Simulation summary

Li$_3$Rh$_2$NpSe$_6$ in C2/m, No. 12 by r2SCAN meta-GGA → volume per atom 20 Å³ per atom
calcium pyrovanadate in C2/m, No. 12, at 300 kelvin by r2SCAN meta-GGA → frequency ω at which the normalized cumulative κ$_L$ reaches 50% 63 cm⁻¹, frequency ω at which the normalized cumulative κ$_L$ reaches 90% 244 cm⁻¹
In$_4$AlN$_3$As$_2$ in Cm, No. 8 by r2SCAN meta-GGA → volume per atom 18 Å³ per atom
MnTcO$_4$Br in C2/m, No. 12 by r²SCAN+U → hull distance 12 meV atom⁻¹, D$_{calc}$ 3.61 g/cm³
Sc6GaBi2 in P-62m by r2SCAN meta-GGA → molecular-field ordering temperature 832 K, Weiss temperature 807 K, energy span of the magnon dispersion 849 meV
V$_7$Mn in I4/mmm, No. 139 by MACE-MPA-0 (machine-learned potential) → bulk modulus 203 GPa
Sr$_3$Au$_4$Bi$_2$ in C2/m, No. 12 by r²SCAN+rVV10 → G 23.4 GPa, elastic modulus 61.2 GPa, Poisson's ratio (μ) 0.31, D$_{calc}$ 9.78 g/cm³, inverse volume compressibility 47.5 GPa, universal anisotropy index (5G_V/G$_R$ + K$_V$/K$_R$ − 6) 0.61
beta-Ga2O3 in C2/m, Fe on Ga's site next to Ge on Ga's site by HSE06 hybrid DFT → binding energy E$_b$ (> 0 is attractive) for Fe$_\text{Ga}^{1+}$ + Ge$_\text{Ga}^{1+}$ → (Fe$_\text{Ga}$–Ge$_\text{Ga}$)$^{2+}$ -0.26 eV, binding energy E$_b$ (> 0 is attractive) for Fe$_\text{Ga}^{0}$ + Ge$_\text{Ga}^{1+}$ → (Fe$_\text{Ga}$–Ge$_\text{Ga}$)$^{1+}$ 0.02 eV, binding energy E$_b$ (> 0 is attractive) for Fe$_\text{Ga}^{1-}$ + Ge$_\text{Ga}^{1+}$ → (Fe$_\text{Ga}$–Ge$_\text{Ga}$)$^{0}$ 0.49 eV
ScNiIrGa in I$\bar{4}$m2, No. 119 by r2SCAN meta-GGA → modulus of the nickel nuclear quadrupole coupling e²Qq/h 5.44 MHz, highest zero-field quadrupole resonance frequency of the Ni nuclei 2.72 MHz, electric field gradient V$_{zz}$ at Ga 0.57 ×10²¹ V/m², Ga-site field-gradient asymmetry parameter 0.00, modulus of the gallium nuclear quadrupole coupling e²Qq/h 2.37 MHz, highest zero-field quadrupole resonance frequency of the Ga nuclei 1.19 MHz
aluminum nitride by r2SCAN meta-GGA → mean linear CTE at 300 K 3.1 10⁻⁶/K, mean coefficient of linear thermal expansion from 300 to 1000 K 5.0 10⁻⁶/K, mean linear CTE at 300 K (full QHA) 3.1 10⁻⁶/K, average Gruneisen parameter at 300 K 0.80, thermal pressure coefficient γ$_V$ at 300 K 1.9 MPa/K, volumetric expansion from zero-point vibrations relative to the static lattice 0.81 % of volume; vs measured: linear thermal expansion coefficient 4.2 10⁻⁶/K (hexagonal)
Ca$_2$Pd$_5$Si$_3$ in Ibam, No. 72 by r2SCAN meta-GGA → Ca 3d partial density of states at the Fermi level per eV per Ca atom 0.29, Pd 4d partial density of states at the Fermi level per eV per Pd atom 0.22, Si 3p partial density of states at the Fermi level per eV per Si atom 0.47
Y$_3$Zn$_4$Ge$_4$ in Immm, No. 71 by r2SCAN meta-GGA → ⟨ε$_2$^inter⟩ (800–2500 nm) 20
RuCo2NiGe4 in Pm by DFT (PBEsol) → net spin moment 0.1 μ_B/atom
Au$_5$Bi$_2$ in C2/m, No. 12 by r2SCAN meta-GGA → density of states at the Fermi level with spin-orbit coupling 0.38 per eV per atom
Ba2La4Sb3O2 in I4/mmm by r²SCAN+rVV10 → R at λ = 450 nm 35 %, R at λ = 550 nm 29 %, R at λ = 633 nm 23 %, R at λ = 650 nm 24 %
Y$_2$Os$_2$Ge$_2$B in C2/m, No. 12 by r2SCAN meta-GGA → ΔH$_f$ -0.7 eV/atom
CoPt$_4$, film, in (10$\bar{1}$1) orientation,, parent-cubic {733} orientation, thickness of about 7 Å, with replacement of the outermost platinum by iridium by DFT-LDA → vacuum work function 5.9 eV
Zr$_2$InN, film, in (11$\bar{2}$0) orientation,, ~10 Å thick, indexed on the ordered crystal's axes, outermost In replaced by Ga by DFT (PBEsol) → nearest-neighbor distance averaged over all atoms 2.379 Å, out-of-plane distance between the outermost atoms 7.970 Å, distance from a substituent to the closest unsubstituted atom of the slab 2.930 Å
Mn$_6$Zn$_2$CN in P4/mmm, No. 123 by r2SCAN meta-GGA → d ln M/d ln V 0.73, inverse volume compressibility 117 GPa
La$_2$Cu$_5$PdNi$_4$ in Cmmm, No. 65 by DFT (PBEsol) → calculated band gap 0.0 eV
TlTbTe$_2$ in R$\bar{3}$m, No. 166 by HSE06 hybrid DFT → intrinsic carrier concentration at 600 K 4.9e+15 cm⁻³, intrinsic carrier concentration at 900 K 1.9e+17 cm⁻³
VIrCuGa in F$\bar{4}$3m, No. 216 by r2SCAN meta-GGA → hull distance 74 meV atom⁻¹, cohesive energy (E$_{coh}$) 4.97 eV/atom, D$_{calc}$ 11.73 g/cm³, formation energy E$_f$ calculated with spin–orbit coupling (SOC) -0.329 eV/atom
WIr$_2$Zn in P4/mmm, No. 123 by r2SCAN meta-GGA → interband imaginary permittivity ε″ at 3 eV 20, interband imaginary permittivity ε″ at 5 eV 13
TiGe2O6 in C2/c, at 600 K by r2SCAN meta-GGA → frequency ω at which the normalized cumulative κ$_L$ of 100 nm grains reaches 50% 105 cm⁻¹, frequency ω at which the normalized cumulative κ$_L$ of 100 nm grains reaches 90% 491 cm⁻¹
Ga$_5$AlP$_4$Sb$_2$ in Pmm2, No. 25 by DFT (PBEsol) → lowest q = 0 optical phonon frequency ν$_{opt}$ (minus sign if imaginary) 48.56 cm⁻¹, direction-averaged lattice contribution to the thermal conductivity at 300 K 17.02 W/m-K, mean phonon thermal conductivity κ$_{ph}$ at 300 K, excluding phonon-isotope scattering 17.34 W/m-K
diyttrium carbide in P6$_3$/mmc, No. 194 by r2SCAN meta-GGA → interband imaginary permittivity ε″ at 3 eV 8.2, interband imaginary permittivity ε″ at 5 eV 5.5
BaZnBi3 in Pmn21 by r²SCAN+rVV10 → R at λ = 450 nm 47 %, R at λ = 550 nm 52 %, R at λ = 633 nm 54 %, R at λ = 650 nm 55 %
ordered In$_{0.5}$Ga$_{0.5}$P$_{0.5}$Sb$_{0.5}$ in Pmm2, No. 25, +3% strain applied along the [100] axis by CHGNet 0.3.0 (machine-learned potential) (remark: doubtful: it relaxed to a cell whose proportions differ from the given one's by over 8%) → strain energy E$_s$ 1.399 meV atom⁻¹, longitudinal stress in uniaxial tension (+) or compression (−) 0.514 GPa
PdPtAgAl in P4mm by r2SCAN meta-GGA → interband imaginary permittivity ε″ at 3 eV 8.2, interband imaginary permittivity ε″ at 5 eV 5.1
Ti$_5$Ta$_4$W$_2$ in P$\bar{1}$, No. 2 by r2SCAN meta-GGA → avg. Bader vol. (Ti) 13.3 Å³, avg. Bader vol. (Ta) 19.5 Å³, avg. Bader vol. (W) 22.3 Å³
LaBiCu$_2$O$_2$Se$_2$ in P4mm, No. 99, hydrogen in an interstitial position (H$_\text{i}$), under the most favorable growth conditions for the defect by r²SCAN with HSE06 band edges → charge-state +1 formation energy (E$_F$ at the VB maximum) 0.65 eV, charge-state 0 formation energy (E$_F$ at the VB maximum) 1.66 eV, charge-state -1 formation energy (E$_F$ at the VB maximum) 3.08 eV
Sr$_2$CuAuP$_2$ in P$\bar{6}$m2, No. 187 by r2SCAN meta-GGA → maximum ρλ over the transport axes 634 ×10⁻¹⁶ Ω m²